Calculated properties

* ZnCoSc4 (#15): r²SCAN resistivity times mean free path along worst axis 40.9 ×10⁻¹⁶ Ω m²
* Pt2Ba6As (#12): r2SCAN+rVV10 resistivity times mean free path along worst axis 81.1 ×10⁻¹⁶ Ω m², spin polarisation of current 17 %
* ZrFe3 (P63/mmc): r²SCAN resistivity times mean free path along worst axis 19.5 ×10⁻¹⁶ Ω m², spin polarisation of current -3 %
* Al3Cu2Ba (#63): r²SCAN resistivity times mean free path along worst axis 70.9 ×10⁻¹⁶ Ω m²
* La5PdAg2 (Pbam): r²SCAN resistivity times mean free path along worst axis 33.5 ×10⁻¹⁶ Ω m²
* V3GaCN (P-3m1): r²SCAN resistivity times mean free path along worst axis 82.0 ×10⁻¹⁶ Ω m²
* CrV11B8 (#10): r²SCAN resistivity times mean free path along worst axis 26.1 ×10⁻¹⁶ Ω m²
* Ag5YLa2 (#139): r²SCAN resistivity times mean free path along worst axis 21.9 ×10⁻¹⁶ Ω m²
* Al2Ag6Mg (#15): r²SCAN resistivity times mean free path along worst axis 13.4 ×10⁻¹⁶ Ω m²
* InPd6La (#123): r²SCAN resistivity times mean free path along worst axis 26.2 ×10⁻¹⁶ Ω m²
* AgLa6Si2 (#71): r²SCAN resistivity times mean free path along worst axis 49.1 ×10⁻¹⁶ Ω m², spin polarisation of current -2 %
* AuFeSc2C (#123): r²SCAN resistivity times mean free path along worst axis 28.5 ×10⁻¹⁶ Ω m²
* GaY4TeSe2 (#10): r2SCAN+rVV10 resistivity times mean free path along worst axis 28.5 ×10⁻¹⁶ Ω m²
* Ga3Cu4NiCa2 (#115): r²SCAN resistivity times mean free path along worst axis 19.0 ×10⁻¹⁶ Ω m²
* MoTaC (#156): r²SCAN resistivity times mean free path along worst axis 12.2 ×10⁻¹⁶ Ω m²
* Nb4AuSnB2 (P-6m2): r²SCAN resistivity times mean free path along worst axis 36.0 ×10⁻¹⁶ Ω m²